Computed values

PbZrO3 [Pbam], interstitial O, in the growth that favours it most by r2SCAN with HSE06 band edges (remark: From another starting structure this defect rearranged the whole cell, so a lower form exists, its energies are upper limits, and its levels may be wrong) -> E$_{form}$ (E$_{F}$ at midgap) 0.70 eV
Sr(NO$_{3}$)$_{2}$ [Pa$\bar{3}$], point defect Er$_{\mathrm{Sr}}$, host decomposition products as atomic reservoirs by r2SCAN with HSE06 band edges (remark: further charges may be stable) -> E$_{form}$ (E$_{F}$ at midgap) 3.03 eV
skutterudite Rh$_{2}$Ge$_{3}$Se$_{3}$, point defect As$_{\mathrm{Se}}$, Wyckoff position 18f (0.02, 0.19, 0.33), at the chemical potential limit most favorable to the defect by r2SCAN with HSE06 band edges -> E$_{form}$ (E$_{F}$ at midgap) -0.28 eV
B2AsP [P-4m2], C on As's site, in the growth that favours it most by r2SCAN with HSE06 band edges -> E$_{form}$ (E$_{F}$ at midgap) 1.37 eV
ordered Mg$_{0.25}$Cd$_{0.75}$O [P$\bar{4}$3m], point defect Li$_{\mathrm{Mg}}$, at the defect's most favorable μ limit by r2SCAN with HSE06 band edges (remark: further charges may be stable) -> E$_{form}$ (E$_{F}$ at midgap) 1.52 eV
half-Heusler ScAuSn [F$\bar{4}$3m], point defect Mg$_{\mathrm{Sc}}$, at the defect's most favorable μ limit by r2SCAN with HSE06 band edges -> E$_{form}$ (E$_{F}$ at midgap) 0.07 eV
SrCu2GeS4 [P3221], F on S's site, site 6c at 0.04 0.53 0.95, in the growth that favours it most by r2SCAN with HSE06 band edges -> E$_{form}$ (E$_{F}$ at midgap) 1.83 eV
CaZrV$_{2}$O$_{8}$ [I$\bar{4}$m2], point defect v$_{\mathrm{Ca}}$, at the defect's most favorable μ limit by r2SCAN with HSE06 band edges (remark: further charges may be stable) -> E$_{form}$ (E$_{F}$ at midgap) 3.29 eV
orthorhombic LaInO3 [Pnma], La on In's site, in the growth that favours it most by r2SCAN with HSE06 band edges -> E$_{form}$ (E$_{F}$ at midgap) 1.17 eV
Bi2Al4O9 [Pbam], Si on Al's site, site 4h at 0.15 0.66 0.5, in the growth that favours it most by r2SCAN with HSE06 band edges (remark: further charges may be stable) -> E$_{form}$ (E$_{F}$ at midgap) -0.22 eV
ZnSe2O5 [Pbcn], O vacancy, site 8d at 0.2 0.21 0.16, in equilibrium with the phases into which the crystal would decompose by r2SCAN with HSE06 band edges (remark: further charges may be stable) -> E$_{form}$ (E$_{F}$ at midgap) 1.29 eV
ScSiTe$_{3}$ [P$\bar{3}$1m], point defect V$_{\mathrm{Te}}$, at the defect's most favorable μ limit by r2SCAN+rVV10 with HSE06 band edges -> E$_{form}$ (E$_{F}$ at midgap) 2.18 eV
Mg2TaN3 [C2/m], N vacancy, site 8j at 0.25 0.17 0.27, in the growth that favours it most by r2SCAN with HSE06 band edges (remark: further charges may be stable) -> E$_{form}$ (E$_{F}$ at midgap) -0.62 eV
α-Bi$_{2}$O$_{2}$(SeO$_{3}$), point defect Mg$_{\mathrm{Bi}}$, 4c position, (x, y, z) = (0.38, 0.25, 0.47), growth chemical potentials minimizing the defect's E$_{form}$ by r2SCAN+rVV10 with HSE06 band edges (remark: further charges may be stable) -> E$_{form}$ (E$_{F}$ at midgap) 0.61 eV
Sc$_{2}$TeSe$_{2}$ [Immm], point defect Mg$_{\mathrm{Sc}}$, at the defect's most favorable μ limit by r2SCAN+rVV10 with HSE06 band edges -> E$_{form}$ (E$_{F}$ at midgap) 0.36 eV
Ta$_{2}$PdS$_{6}$ [C2/m], point defect S$_{\mathrm{i}}$, at the defect's most favorable μ limit by r2SCAN+rVV10 with HSE06 band edges (remark: further charges may be stable) -> E$_{form}$ (E$_{F}$ at midgap) 1.50 eV
Si2ON2 [Cmc21], B on Si's site, in the growth that favours it most by r2SCAN with HSE06 band edges (remark: further charges may be stable) -> E$_{form}$ (E$_{F}$ at midgap) 1.54 eV
Tb$_{3}$CuSiSe$_{7}$ [P6$_{3}$], point defect Zr$_{\mathrm{Tb}}$, at the defect's most favorable μ limit by r2SCAN with HSE06 band edges -> E$_{form}$ (E$_{F}$ at midgap) 0.91 eV
Zn3TeS2 [Cc], S vacancy, site 4a at 0.4 0.26 0.64, in the growth that favours it most by r2SCAN with HSE06 band edges -> E$_{form}$ (E$_{F}$ at midgap) 2.06 eV
ε-MoO$_{3}$, point defect H$_{\mathrm{i}}$, host decomposition products as atomic reservoirs by r2SCAN+rVV10 with HSE06 band edges (remark: further charges may be stable) -> E$_{form}$ (E$_{F}$ at midgap) 0.00 eV
Mg$_{6}$SeS$_{5}$ [C2/m], point defect S$_{\mathrm{Se}}$, at the defect's most favorable μ limit by r2SCAN with HSE06 band edges -> E$_{form}$ (E$_{F}$ at midgap) -0.02 eV
Zn4SeS3 [P-43m], S on Zn's site, in the growth that favours it most by r2SCAN with HSE06 band edges -> E$_{form}$ (E$_{F}$ at midgap) 2.72 eV
CuZn2AlSe4 [I-42m], Pm on Cu's site, in the growth that favours it most by r2SCAN with HSE06 band edges -> E$_{form}$ (E$_{F}$ at midgap) 3.05 eV
TiSn$_{2}$O$_{4}$ [P4$_{2}$/mbc], point defect F$_{\mathrm{O}}$, 8h position, fractional coordinates 0.1, 0.62, 0, optimal growth conditions for forming this defect by r2SCAN with HSE06 band edges -> E$_{form}$ (E$_{F}$ at midgap) 0.17 eV
Cu$_{2}$CdSnS$_{4}$ [Pmn2$_{1}$], point defect Al$_{\mathrm{Sn}}$, at the defect's most favorable μ limit by r2SCAN with HSE06 band edges -> E$_{form}$ (E$_{F}$ at midgap) 0.38 eV
silver gallium germanium sulfide (AgGaGeS4) [I-4], Pr at the Ag position, in the growth environment that most promotes this defect by r2SCAN with HSE06 band edges -> E$_{form}$ (E$_{F}$ at midgap) 2.30 eV
CaTi$_{2}$O$_{5}$ [Pbam], point defect V$_{\mathrm{Ca}}$, at the defect's most favorable μ limit by r2SCAN with HSE06 band edges (remark: further charges may be stable) -> E$_{form}$ (E$_{F}$ at midgap) 2.23 eV
Ba$_{2}$SrO$_{3}$ [Immm], point defect F$_{\mathrm{O}}$, 4j site at (0.5, 0, 0.15), most favorable growth conditions for the defect by r2SCAN with HSE06 band edges (remark: further charges may be stable) -> E$_{form}$ (E$_{F}$ at midgap) -1.21 eV
YBS3O12 [C2/c], Mg on Y's site, in the growth that favours it most by r2SCAN with HSE06 band edges (remark: further charges may be stable) -> E$_{form}$ (E$_{F}$ at midgap) -0.11 eV
ordered ZnGe$_{0.5}$Si$_{0.5}$N$_{2}$ [P2$_{1}$], point defect V$_{\mathrm{Zn}}$, 2a position, fractional coordinates 0.08, 0, 0.37, equilibrated with the crystal's decomposition phases by r2SCAN with HSE06 band edges (remark: further charges may be stable) -> E$_{form}$ (E$_{F}$ at midgap) 4.13 eV
CuC$_{2}$N$_{3}$ [Cmcm], point defect Ag$_{\mathrm{Cu}}$, host decomposition products as atomic reservoirs by r2SCAN+rVV10 with HSE06 band edges -> E$_{form}$ (E$_{F}$ at midgap) 0.50 eV
C$_{22}$H$_{8}$F$_{8}$ [P$\bar{1}$], point defect Cl$_{\mathrm{F}}$, 2i site at (0.49, 0.99, 0.35), under the growth conditions most favorable for the defect by r2SCAN+rVV10 with HSE06 band edges -> E$_{form}$ (E$_{F}$ at midgap) 0.25 eV